Calculated properties

Formula & Symmetry & Functional & Result \\
\hline
W-Mo-Rh compound WMoRh2 & No. 123 & SOGGA & cell volume V 57.01 Å³; number of formula units Z 1; volume per atom 14.25 Å³ \\
Mn2ZrO6 & C2/m & r²SCAN+U & cell volume V 195.8 Å³; number of formula units Z 2 \\
Pt5GaSi & P4/mmm & DFT (r2SCAN) & cell volume 106.3 Å³; number of atoms in the cell 7; volume per atom 15.19 Å³ \\
ordered In1.5Al0.5S3 & No. 146 & DFT (LDA) & unit cell volume (hexagonal axes) 606.7 Å³; number of atoms in the cell 30 \\
vanadium aluminum carbide (V5Al2C3) & No. 166 & DFT-PBEsol & volume of the unit cell (hexagonal axes) 333.0 Å³; number of atoms in the cell 30 \\
O3-type NaTiS2 & - & DFT (r2SCAN) & volume of the unit cell (hexagonal axes) 215.8 Å³; number of formula units Z 3 \\
Bi1 O28 Si8 Ti7 & No. 5 & hybrid DFT (HSE06) & volume of the conventional unit cell 990.9 Å³; number of formula units Z 2 \\
ordered Hf0.5Zr0.5O2 & No. 65 & DFT-PBE & cell volume (12 atoms) 155.2 Å³; volume per atom 12.94 Å³ \\
rubidium yttrium sulfide (RbYS2) & No. 166 & DFT-PBEsol & cell volume V (hexagonal axes) 317.1 Å³; number of atoms in the cell 12 \\
P2 S3 Se3 Ti1 & No. 1 & DFT (r2SCAN) & conventional cell volume 230.0 Å³; number of formula units Z 1; volume per atom 25.55 Å³ \\
C1 In4 S1 Se1 & No. 74 & DFT-PBEsol & unit-cell volume (Z = 4) 653.0 Å³; volume per atom 23.32 Å³ \\
C6H2Ga2Cl2O4 & No. 2 & HSE06+D3 & unit cell volume 211.8 Å³; number of formula units Z 1 \\
S1 Sb4 Se7 Si1 & No. 160 & DFT (r2SCAN) & volume of the unit cell (hexagonal axes, 39 atoms) 1120 Å³ \\
ordered Cd0.75Mg0.25Se & No. 160 & PET-MAD-S 1.6 (machine-learned potential) & volume of the conventional unit cell (hexagonal axes) 676.7 Å³; number of atoms in the cell 24 \\
Ag2 Au1 Cu3 In3 Y3 & No. 44 & DFT-PBEsol & volume of the unit cell (24 atoms) 457.0 Å³ \\
A15 Ta3Si & Pm-3n & PBE+rVV10L & unit-cell volume (Z = 2) 133.8 Å³; volume per atom 16.73 Å³ \\
Ni2AlAs & Pmc21 & DFT-PBEsol & conventional cell volume (8 atoms) 104.2 Å³ \\
FeNiCu2 & P4mm & PET-OMat-S (machine-learned potential) & volume of the conventional unit cell 46.03 Å³; number of atoms in the cell 4; volume per atom 11.51 Å³ \\
As2 Se1 Te2 & No. 166 & rev-vdW-DF2 & unit-cell volume (hexagonal axes, 15 atoms) 400.1 Å³; volume per atom 26.67 Å³ \\
Al2 In4 N3 P3 & No. 8 & DFT (LDA) & unit cell volume (Z = 2) 427.3 Å³ \\
Ag-Au-In compound Ag7Au2In2 & No. 12 & DFT (r2SCAN) & conventional cell volume 417.6 Å³; number of atoms in the cell 22 \\
A15 V3Ir & No. 223 & MACE-MPA-0 (a learned potential that was trained on PBE), at its own relaxed structure and not DFT's & unit-cell volume 107.4 Å³; number of atoms in the cell 8 \\
Rh-In-Al compound Rh5InAl4 & No. 123 & r²SCAN+D3(BJ)-ATM & unit-cell volume 137.6 Å³; number of formula units Z 1; volume per atom 13.76 Å³ \\
Ni-Fe compound NiFe & No. 12 & DFT-PBEsol & cell volume V 43.02 Å³; number of atoms in the cell 4; volume per atom 10.75 Å³ \\